{"formula": "LaScHfO5", "sg": "Pnma", "xc": "r²SCAN", "density [g/cm³]": 6.98, "energy above competing phases [meV/atom]": 99, "cohesive energy [eV/atom]": 7.32}
{"formula": "ZrLa2CaO6", "sg": "P21/c, #14", "xc": "HSE", "theoretical least direct gap [eV]": 6.20, "density [g/cm³]": 5.77, "energy above competing phases [meV/atom]": 6}